{"formula": "FeAsP", "sg": "#10", "xc": "r2SCAN", "formation energy relative to the convex hull [meV per atom]": 62, "cohesive energy (E_coh) [eV per atom]": 3.88, "ρ_calc [g cm⁻³]": 6.49}
{"formula": "Sr₃CaNi₂W₂O₁₂", "sg": "#1", "xc": "r2SCAN+U", "formation energy relative to the convex hull [meV per atom]": 10, "ρ_calc [g cm⁻³]": 6.71}
{"formula": "AgP2O6", "sg": "Cmcm", "xc": "r2SCAN", "formation energy relative to the convex hull [meV per atom]": 0.0, "cohesive energy (E_coh) [eV per atom]": 4.77, "ρ_calc [g cm⁻³]": 3.89}
{"formula": "K₂RuONCl₅", "sg": "#62", "xc": "r2SCAN", "formation energy relative to the convex hull [meV per atom]": 0.0, "cohesive energy (E_coh) [eV per atom]": 3.56, "ρ_calc [g cm⁻³]": 2.68}
{"formula": "C7H11N3O2S", "sg": "P-1", "xc": "r2SCAN+rVV10", "formation energy relative to the convex hull [meV per atom]": 323, "cohesive energy (E_coh) [eV per atom]": 4.40, "ρ_calc [g cm⁻³]": 1.50}
{"formula": "LaY3O6", "sg": "C2", "xc": "r2SCAN", "formation energy relative to the convex hull [meV per atom]": 22, "cohesive energy (E_coh) [eV per atom]": 7.14, "ρ_calc [g cm⁻³]": 5.28}
{"formula": "Cs₃ScPu₂Se₆", "sg": "#12", "xc": "r2SCAN+rVV10", "formation energy relative to the convex hull [meV per atom]": 12, "cohesive energy (E_coh) [eV per atom]": 4.35, "ρ_calc [g cm⁻³]": 6.07, "heat of formation with spin-orbit effects included [eV per atom]": -1.819}
{"formula": "(NH₄)₄Rh(NO₃)Cl₆", "sg": "#155", "xc": "r2SCAN+rVV10", "formation energy relative to the convex hull [meV per atom]": 97, "cohesive energy (E_coh) [eV per atom]": 3.39, "ρ_calc [g cm⁻³]": 2.26}